First-principles data

When W5RuIr4 (space group P4/mmm) is calculated with r2SCAN, the rigidity modulus is 193 GPa, the Young's modulus is 491 GPa, the Poisson's ratio σ is 0.27, the density is 20 g/cm3, the modulus of hydrostatic compression is 354 GPa and the elastic anisotropy index Aᵁ is 0.72.